{"compound": "Li4CaCu3F12", "space_group": "Im-3", "method": "r2SCAN+U", "volume magnetization μ0M [T]": 0.18}
{"compound": "Ca3Zn8In", "space_group": "R3m", "method": "DFT (r2SCAN)", "ωp [eV]": 4.36, "rms band velocity at the Fermi level [×10⁵ m/s]": 6.23, "product of electrical resistivity ρ and carrier mean free path λ [×10⁻¹⁶ Ω m²]": 17.3, "minimum plasma frequency [eV]": 4.27, "largest principal plasma frequency [eV]": 4.41, "ρ × λ (best axis) [×10⁻¹⁶ Ω m²]": 16.4}